DFT results

gallium(III) phosphide (GaP) [P4_2/mnm, tetragonal] was studied in GFN1-xTB (tight binding), where its highest Γ-point phonon frequency of the simulation cell equals 340.9 cm⁻¹.

Within r²SCAN, PbSi2Ge [Cm, monoclinic] is found to have a highest Γ-point phonon frequency of the simulation cell of 449.6 cm⁻¹ and an energy relative to the composition-weighted average of PbSi3 and PbGe3 in their C2/m forms of 8.662 meV per atom.